Calculated properties

* Nb2C (P-3m1): MS-PBEl volume of the conventional unit cell (3 atoms) 42.13 Å³
* Y3KH2F8 (F-43m): DFT-HSE06 unit cell volume 1530 Å³, number of formula units Z 8
* ZrHfGe2Si2 (C2): DFT-PBEsol unit cell volume 200.3 Å³, number of formula units Z 2
* Hf3SeS2 (Cmcm): PET-MAD-S 1.6 (machine-learned potential) unit cell volume 424.0 Å³, number of atoms in the cell 24
* Mg2Pd4In3 (P-3m1): SevenNet-0 (machine-learned potential) unit cell volume 162.2 Å³, number of atoms in the cell 9
* CaMgO2 (P4/mmm): DFT-PBEsol cell volume V 46.98 Å³, number of formula units Z 1
* Hf3ZrIn2C2 (P3m1): MACE-MPA-0 (machine-learned potential) unit cell volume 143.1 Å³, number of formula units Z 1
* MnSb2O6 (P321): r2SCAN+U cell volume (Z = 3) 320.8 Å³
* K2TiOSe2 (C2/m): r2SCAN+rVV10 volume of the conventional unit cell 690.2 Å³, number of atoms in the cell 24
* AlSbO4 (Cmmm): DFT-r2SCAN volume of the unit cell 122.4 Å³, number of formula units Z 2
* Cr4B3N (Cmcm): DFT-r2SCAN unit cell volume (Z = 4) 269.4 Å³
* NbInSr2O6 (I4/m): DFT-r2SCAN conventional cell volume 268.6 Å³, number of formula units Z 2
* GdNaSe2 (R-3m): DFT-HSE06 unit cell volume (hexagonal axes) 314.7 Å³, number of formula units Z 3
* WBaAs3 (C2/m): DFT-r2SCAN unit cell volume 580.9 Å³, number of formula units Z 4, volume per atom 29.04 Å³
* Cd8S2Te5Se (P1): DFT-HSE06 unit cell volume (16 atoms) 508.9 Å³, volume per atom 31.81 Å³
* GaN: PET-MAD (a learned potential that was trained on r2SCAN), at its own relaxed structure and not DFT's unit-cell volume 45.48 Å³, number of atoms in the cell 4, volume per atom 11.37 Å³